According to r2SCAN, SrBiGaO5 in C2/c, #15 (remark: has imaginary modes) has a phonon ω_min (imaginary modes negative) of -13 cm^-1 and a maximum phonon frequency of 729 cm^-1.
According to r2SCAN+rVV10, diarsenic pentaselenide in Fdd2, #43 (remark: has imaginary modes) has a phonon ω_min (imaginary modes negative) of -9 cm^-1, a maximum phonon frequency of 301 cm^-1 and a highest zone-centre LO frequency of 301 cm^-1.